Calculated properties

Sr4CrOsTc2O12 (P4/m, no. 83); r²SCAN+U; volume of the conventional unit cell 242.8 Å³; number of formula units Z 1